DFT results

According to DFT-r2SCAN, Ga₈Pd₃Tb₃ (Immm) (remark: 4f moments left out) has a net spin moment of 0.00 μ_B/atom.
At the DFT-r2SCAN level, Fe₄MnGe₃ (Pm) shows a net spin moment of 0.00 μ_B/atom.
According to DFT-r2SCAN, Cu₂GeO₅ (P1̄) has a net spin moment of 0.00 μ_B/atom.
At the DFT-r2SCAN level, Ti8ZnSb2 (C2/m) shows a net spin moment of 0.00 μ_B/atom.
According to r²SCANh, InSiO₃ (C2/c) has a net spin moment of 0.00 μ_B/atom.
According to DFT-r2SCAN, Os₃K₂O₅Cl₇ (C2/c) has a net spin moment of 0.00 μ_B/atom.
At the r²SCAN+rVV10 level, BiLaCa (I4/mmm) shows a net spin moment of 0.15 μ_B/atom.
According to DFT-r2SCAN, ZrFe4Be8 (I4/mmm) has a net spin moment of 0.61 μ_B/atom.
At the DFT-HSE06 level, Sr2LaRuO6 (R-3) (remark: not the ground state) shows a net spin moment of 0.30 μ_B/atom.
According to DFT-r2SCAN, Ir₅FeMg₂B₂ (P4/mbm) has a net spin moment of 0.00 μ_B/atom.
At the DFT-r2SCAN level, Eu4AmO(BO3)3 (Cm) shows a net spin moment of 1.89 μ_B/atom.
At the DFT-r2SCAN level, L11 AgPd (R3̄m) shows a net spin moment of 0.00 μ_B/atom.